Calculated properties

r2SCAN+rVV10 run on Sn₂SbO₆ (space group P2₁) finished: atomic volume = 12.3 A^3/atom